With GGA-PBEsol, we obtain for Mg2HgN2 (#12) a conventional cell volume of 293.8 Å³ and a number of formula units Z of 4.
With r²SCAN, we obtain for PtCu2Al3 (#123) a unit cell volume (Z = 1) of 81.00 Å³.
Calculations on Ge3AsO4F3 (#146) with r²SCAN yield a conventional cell volume (hexagonal axes, Z = 3) of 557.9 Å³.
With r²SCAN, we obtain for GdRhSi (#62) a unit cell volume (Z = 4) of 218.4 Å³ and a volume per atom of 18.20 Å³.
Calculations on Cs2AuSbBr6 (#123) with PET-MAD-S 1.6 (machine-learned potential) yield a conventional cell volume (10 atoms) of 362.6 Å³.
Calculations on SrCu2Se2 (#139) with PET-MAD-S 1.6 (machine-learned potential) yield a volume of the conventional unit cell (10 atoms) of 201.4 Å³.
With GGA-PBEsol, we obtain for Hf2ZrNbO8 (#38) a volume of the conventional unit cell (24 atoms) of 258.1 Å³ and a volume per atom of 10.75 Å³.
Calculations on D022 TaPd3 with RPBE yield a unit cell volume of 126.9 Å³ and a number of atoms in the cell of 8.
Calculations on Cu12Si5O16 (#197) with HSE yield a unit-cell volume of 1161 Å³, a number of formula units Z of 2 and a volume per atom of 17.59 Å³.
Calculations on Hf8Fe3Ni (#89) with DFT-LDA yield a unit cell volume (12 atoms) of 202.3 Å³ and a volume per atom of 16.85 Å³.
With HSE, we obtain for Zr5Zn (P4/mmm) a unit cell volume of 131.6 Å³ and a number of atoms in the cell of 6.
With GGA-PBEsol, we obtain for CoFe7 (#225) (remark: doubtful) a cell volume of 321.0 Å³, a number of atoms in the cell of 32 and a volume per atom of 10.03 Å³.
Calculations on LiCaSb (P4/nmm) with GGA-PBEsol yield a volume of the conventional unit cell (6 atoms) of 145.5 Å³.
With HSE, we obtain for ReAlB4 (P6/mmm) a volume of the conventional unit cell (6 atoms) of 50.54 Å³.
With r²SCAN+rVV10, we obtain for CuMgMnPtSe4 (#129) a volume of the unit cell of 297.9 Å³, a number of formula units Z of 2 and a volume per atom of 18.62 Å³.
Calculations on ZrAgGa (#107) with OFR2 yield a volume of the conventional unit cell of 106.4 Å³, a number of atoms in the cell of 6 and a volume per atom of 17.73 Å³.
With GGA-PBE, we obtain for SiO2 (#180) a unit cell volume of 126.4 Å³, a number of formula units Z of 3 and a volume per atom of 14.04 Å³.
Calculations on CaCdSn3O8 (Cm) with GGA-PBEsol yield a conventional cell volume of 355.7 Å³ and a number of atoms in the cell of 26.
Calculations on α-K2Hg3Sn2S8 with r²SCAN+D4 yield a unit cell volume (60 atoms) of 1650 Å³.
With r²SCAN+rVV10, we obtain for Ta3Al3Bi4 (#14) a unit-cell volume (80 atoms) of 1986 Å³ and a volume per atom of 24.82 Å³.
Calculations on Tb5SnTe4 (#87) with GGA-PBEsol yield a unit cell volume (Z = 2) of 569.4 Å³ and a volume per atom of 28.47 Å³.
Calculations on PdPt5Sn8 (#10) with GGA-PBEsol yield a conventional cell volume of 293.6 Å³ and a number of atoms in the cell of 14.
Calculations on Sn3GeSi (R3m) with HSEsol yield a volume of the conventional unit cell (hexagonal axes) of 855.3 Å³ and a number of atoms in the cell of 30.
Calculations on Pd5Se4 (#14) with r²SCAN yield a cell volume (Z = 2) of 338.8 Å³.
Calculations on 2H-YCuO2 (#194) with BEEF-vdW yield a unit cell volume (8 atoms) of 126.9 Å³.
With r²SCAN+U, we obtain for Na3VNF5 (#1) a unit cell volume of 268.2 Å³ and a number of atoms in the cell of 20.
Calculations on WO2F2 (#26) with rVV10 yield a volume of the conventional unit cell (10 atoms) of 198.1 Å³.
Calculations on ScWC2 (P63/m) with GGA-PBEsol yield a volume of the conventional unit cell of 612.1 Å³ and a number of formula units Z of 14.
With GGA-PBEsol, we obtain for pyrochlore Y2Hf2O7 a volume of the unit cell (88 atoms) of 1127 Å³.
Calculations on Ti3W2Pt2C4 (R-3m) with r²SCAN yield a conventional cell volume (hexagonal axes) of 385.1 Å³ and a number of atoms in the cell of 33.
Calculations on AgCaAlTe3 (#1) with GGA-PBEsol yield a unit cell volume (6 atoms) of 182.3 Å³.
With DFT-LDA, we obtain for CaWO4 (#88) a unit cell volume (24 atoms) of 293.5 Å³.